Calculated properties

Calculations on BeGe2O6Sr (C2/c) with r²SCAN shifted to the HSE06 gap yield an energy at which direct absorption first reaches 1 per micrometre of 5.29 eV, a computed absorption onset relative to the band gap of 0.23 eV, an energy at which direct absorption first reaches 10 per micrometre of 6.05 eV, an α at 589 nm (direct transitions only) of 0.00 per μm and a maximum theoretical PV efficiency for a 0.5-micrometer-thick absorber (direct absorption only) of 0.0 %.

With r²SCAN shifted to the HSE06 gap, we obtain for Na4Ru(NO2)6·H2O (C2/c) an energy at which direct absorption first reaches 1 per micrometre of 3.95 eV, a computed absorption onset relative to the band gap of 0.04 eV, an energy at which direct absorption first reaches 10 per micrometre of 4.04 eV, an α at 589 nm (direct transitions only) of 0.00 per μm and a maximum theoretical PV efficiency for a 0.5-micrometer-thick absorber (direct absorption only) of 0.1 %.

With r²SCAN shifted to the HSE06 gap, we obtain for Be2F8Na2Sr (R-3m) an energy at which direct absorption first reaches 1 per micrometre of 9.71 eV, a computed absorption onset relative to the band gap of 0.23 eV, an energy at which direct absorption first reaches 10 per micrometre of 10.16 eV, an α at 589 nm (direct transitions only) of 0.00 per μm and a maximum theoretical PV efficiency for a 0.5-micrometer-thick absorber (direct absorption only) of 0.0 %.

With r²SCAN+rVV10 shifted to the HSE06 gap, we obtain for K3S8Tm3U (R-3m) (remark: 4f levels left out) an energy at which direct absorption first reaches 1 per micrometre of 2.82 eV, a computed absorption onset relative to the band gap of 0.07 eV, an energy at which direct absorption first reaches 10 per micrometre of 4.69 eV, an α at 589 nm (direct transitions only) of 0.00 per μm and a maximum theoretical PV efficiency for a 0.5-micrometer-thick absorber (direct absorption only) of 4.2 %.